At the SG4 level, ordered Hf<sub>2</sub>Te<sub>0.25</sub>Se<sub>0.25</sub>S<sub>0.5</sub> (Imm2) shows a volume of the unit cell of 482.1 Å³ and a number of atoms in the cell of 24.

At the PET-OMAD-S (machine-learned potential) level, MgCa<sub>2</sub>AsSb (Cmc2<sub>1</sub>) shows a volume of the unit cell of 543.2 Å³ and a number of atoms in the cell of 20.

According to PBE, spinel Ni<sub>2</sub>GeO<sub>4</sub> has a volume of the unit cell of 574.6 Å³ and a number of formula units Z of 8.

At the PET-OMat-S (machine-learned potential) level, Al<sub>6</sub>Ag<sub>2</sub>NiCo (Amm2) shows a volume of the unit cell of 293.1 Å³ and a number of formula units Z of 2.

According to r2SCAN+rVV10, Sr<sub>2</sub>BaAs<sub>14</sub> (P2<sub>1</sub>/c) has a volume of the unit cell (Z = 2) of 904.4 Å³.

According to r2SCAN+rVV10, KCs<sub>5</sub>AsI<sub>3</sub> (P2<sub>1</sub>/c) has a volume of the unit cell of 4124 Å³ and a number of formula units Z of 8.

At the SevenNet-0 (machine-learned potential) level, InAl<sub>2</sub>Y<sub>3</sub>N<sub>6</sub> (P3m1) shows a volume of the unit cell of 186.4 Å³, a number of formula units Z of 1 and a volume per atom of 15.53 Å³.

At the PET-OMat-S (machine-learned potential) level, AuK<sub>5</sub>P<sub>2</sub> (R-3m) shows a volume of the unit cell (hexagonal axes) of 743.9 Å³ and a number of formula units Z of 3.